| Compound | Symmetry | System | Functional | Remark | Result |
|---|---|---|---|---|---|
| Cl9 Rb3 Sc2 | R-3c | (11-20)-oriented surface, Rb2Cl2-terminated, with RbCl beneath, from the bulk band edges | r²SCAN+rVV10 | - | surface ionization energy 6.67 eV |
| Br3 In2 P3 Si2 | - | sheet | HSE06 hybrid DFT | doubtful | ionization energy 6.24 eV |
| Cr2 O12 S3 | R-3 | (0001)-oriented surface, CrO3-terminated, with 3 O beneath, from the bulk band edges | r²SCAN+U | - | surface ionization energy 8.30 eV |
| O3 Ra1 Si1 | P-1 | (001)-oriented surface | r2SCAN meta-GGA | - | surface ionization energy 5.06 eV |
| 1:2 ordered perovskite Ba3MgTa2O9 | - | (0001)-oriented surface, terminated by a half layer of Mg, with Ba beneath, from the bulk band edges | r2SCAN meta-GGA | - | surface ionization energy 4.09 eV |
| paraelectric Sn2P2S6 | - | (011)-oriented surface, SnS-terminated, with 2 S beneath, from the bulk band edges | r2SCAN meta-GGA | - | surface ionization energy 5.98 eV |
| BaIrSbO6 | P312 | (10-10) surface, ending in BaO2 over Ir, from the bulk band edges | HSE06 hybrid DFT | - | surface ionization energy 4.46 eV |
| F6 Ga1 In1 V1 | P312 | (0001)-oriented surface, terminated by a half layer of In, with 3 F beneath, from the bulk band edges | HSE06 hybrid DFT | - | surface ionization energy 4.90 eV |
| Mn1 Se4 V2 | C2/m | (20-1)-oriented surface, Se-terminated, with VSe beneath, from the bulk band edges | r2SCAN meta-GGA | - | surface ionization energy 5.36 eV |
| Cd2 Cs1 Na1 Sb2 | P-3m1 | (11-20)-oriented surface, 9.7 Å slab | r²SCAN+D3(BJ)-ATM | - | surface ionization energy 3.62 eV |
| K1 S2 Sm1 | R-3m | (10-11)-oriented surface, terminated by a half layer of K, with S beneath, from the bulk band edges | r²SCAN+rVV10 | 4f levels left out | surface ionization energy 4.87 eV |
| Ba3 Bi1 N1 | P63/mmc | (10-11)-oriented surface, terminated by a half layer of N, with 2 Ba beneath, from the bulk band edges | HSE06 hybrid DFT | - | surface ionization energy 2.52 eV |
| Cd1 Se2 Te3 Zn4 | Cm | (010)-oriented surface, 6.3 Å slab | HISS | - | surface ionization energy 6.21 eV |
| CuZn2GaS4 | I-42m | (101) surface, ending in half a plane of Cu over S, from the bulk band edges | r2SCAN meta-GGA | - | surface ionization energy 5.55 eV |
| Ag1 Ga1 O4 Pd1 | Imma | (001)-oriented surface, terminated by a half layer of Ag, with 2 O beneath, from the bulk band edges | HSE06 hybrid DFT | - | surface ionization energy 6.03 eV |
| Bi1 O4 Ta1 | Pnna | (010)-oriented surface | r2SCAN meta-GGA | - | surface ionization energy 5.59 eV |
| C18H12Dy2O14 | P-1 | (110)-oriented surface, terminated by H (out of HO), with O (out of HO), a half layer of H, H (out of HO), O (out of HO) and 2 C beneath, from the bulk band edges | r²SCAN+rVV10 | 4f levels left out | surface ionization energy 6.92 eV |
| Hg1 S3 Zn2 | P21 | (110)-oriented surface, 11.4 Å slab | GGA-PBEsol | - | surface ionization energy 5.93 eV |
| orthorhombic cordierite Mg2Al4Si5O18 | - | (111)-oriented surface, terminated by a half layer of O, with O and Mg beneath, from the bulk band edges | r2SCAN meta-GGA | - | surface ionization energy 7.98 eV |
| S2 Se1 Zn3 | Cc | (010)-oriented surface | r2SCAN meta-GGA | - | surface ionization energy 6.20 eV |
| Mg2 N3 V1 | Cmc21 | (100)-oriented surface | r²SCAN+rVV10 | - | surface ionization energy 4.37 eV |
| Ca1 Cr1 Cu1 S3 | P21/m | (10-1)-oriented surface, Ca-terminated, with S beneath, from the bulk band edges | HSE06 hybrid DFT | - | surface ionization energy 3.10 eV |
| Ba2 Bi2 Mg1 | Cmc21 | (110)-oriented surface, 14.4 Å slab | r2SCAN meta-GGA | - | surface ionization energy 2.84 eV |
| Ga1 O1 | Pbca | (001)-oriented surface | r2SCAN meta-GGA | - | surface ionization energy 5.95 eV |
| zircon-type ScAsO4 | - | (110)-oriented surface, 4.8 Å slab | GGA-PBEsol | - | surface ionization energy 7.87 eV |
| Se1 Si1 | Pmna | (010)-oriented surface | r2SCAN meta-GGA | - | surface ionization energy 4.87 eV |
| Na1 Nd2 O6 Os1 | P21/c | (010)-oriented surface, O-terminated, with O beneath, from the bulk band edges | r2SCAN meta-GGA | 4f levels left out | surface ionization energy 5.04 eV |
| Be1 K2 O2 | P21/c | (010)-oriented surface, 5.7 Å slab | HSE06 hybrid DFT | - | surface ionization energy 3.41 eV |
| O2 Se1 | P212121 | (011)-oriented surface, O-terminated, with Se, O and O beneath, from the bulk band edges | HSE06 hybrid DFT | - | surface ionization energy 8.11 eV |
| Mn2 O8 Sn1 Sr2 | C2/m | (110)-oriented surface, 15.5 Å slab | r2SCAN meta-GGA | - | surface ionization energy 4.69 eV |
| As1 Mg2 P3 Sn2 | C2 | (11-1)-oriented surface, MgSnP2-terminated, with MgSnAsP beneath, from the bulk band edges | r²SCAN+rVV10 | - | surface ionization energy 5.62 eV |
| Br1 Ca1 O1 | - | sheet | r2SCAN meta-GGA | - | ionization energy 7.80 eV |